Simulation summary

phonons alone in r²SCAN, at 300 K predicts that Sn4Sb3 [R-3m] has a mean free path of electrons at 300 K in r2SCAN of 10.3 nm. phonons alone in r²SCAN, at 300 K predicts that Li₃PdH₃ [P4/mmm] has a mean free path of electrons at 300 K in r2SCAN of 35.3 nm. phonons alone in r²SCAN, at 300 K predicts that Th₃IrGa₂Al₃ [P6̄2m] has a mean free path of electrons at 300 K in r2SCAN of 7.4 nm. phonons alone in r²SCAN, at 300 K predicts that Li₂PdH₂ [I4/mmm] has a mean free path of electrons at 300 K in r2SCAN of 38.6 nm. phonons alone in r²SCAN, at 300 K predicts that L12 HoAl₃ has a mean free path of electrons at 300 K in r2SCAN of 19.3 nm. phonons alone in r²SCAN, at 300 K predicts that LaAu2 [P6/mmm] has a mean free path of electrons at 300 K in r2SCAN of 4.6 nm. phonons alone in r²SCAN, at 300 K predicts that Mg₂CdIn [P4/mmm] has a mean free path of electrons at 300 K in r2SCAN of 16.4 nm. phonons alone in r²SCAN, at 300 K predicts that LaCoGe2Si [I4mm] has a mean free path of electrons at 300 K in r2SCAN of 9.1 nm. phonons alone in r²SCAN, at 300 K predicts that YThGa₄ [P6/mmm] has a mean free path of electrons at 300 K in r2SCAN of 5.4 nm. phonons alone in r²SCAN, at 300 K predicts that Li₂IrSi₃ [P6₃/mmc] has a mean free path of electrons at 300 K in r2SCAN of 5.9 nm. phonons alone in r²SCAN, at 300 K gives L12 ScAl3 [Pm-3m] a mean free path of electrons at 300 K in r2SCAN of 22.5 nm. phonons alone in r²SCAN, at 300 K gives Th₂SbTe [Fm3̄m] a mean free path of electrons at 300 K in r2SCAN of 9.0 nm. phonons alone in r²SCAN, at 300 K predicts that ordered Ba₀.₅Sr₀.₅PtC₃ [P6mm] has a mean free path of electrons at 300 K in r2SCAN of 34.1 nm. phonons alone in r²SCAN, at 300 K gives LiSn [P2/m] a mean free path of electrons at 300 K in r2SCAN of 9.8 nm. phonons alone in r²SCAN, at 300 K gives strontium monofluoride [P4/nmm] a mean free path of electrons at 300 K in r2SCAN of 38.0 nm. phonons alone in r²SCAN, at 300 K gives LiTh₂AlSi₂ [P6̄m2] a mean free path of electrons at 300 K in r2SCAN of 14.0 nm. phonons alone in r²SCAN, at 300 K gives AcPdSi₃ [I4mm] a mean free path of electrons at 300 K in r2SCAN of 11.3 nm. phonons alone in r²SCAN, at 300 K gives Ca₃Ir₄Al₄ [I4̄3m] a mean free path of electrons at 300 K in r2SCAN of 7.2 nm. phonons alone in r²SCAN, at 300 K gives LuCuSi [P-6m2] a mean free path of electrons at 300 K in r2SCAN of 6.3 nm.